First-principles data

## TaNiAs2 (Pnma), (101) surface, no spin
r²SCAN results
surface energy: 0.7 J/m²

## Ga5Na6As5O3 (R3m, no. 160)
r²SCAN results
volume: 19 Å³ per atom

## Ni2Se3 (Cmc21)
r²SCAN results
spin polarisation of a current along its best direction: 5 %
largest altermagnetic splitting: 0.19 eV
mean altermagnetic splitting: 0.025 eV
lead of the best altermagnetic order over the best other: 0.2 meV per magnetic atom

## BeGeN2 (Pmc21, no. 26)
r²SCAN results
formation energy: -0.8 eV per atom

## BiDyPbS4 (Pnma, no. 62)
r²SCAN results
volume: 26 Å³ per atom

## PbPdCs (P21/m, no. 11)
phonons alone in r²SCAN, at 300 K results
mean free path of electrons at 300 K in r2SCAN: 8.1 nm

## Zr3LiP4 (Pm-3m, no. 221)
r²SCAN results
volume: 18 Å³ per atom

## Ba2Pb(AsO4)2 (R-3m)
r²SCAN results
net magnetic moment: 0.0 μB per atom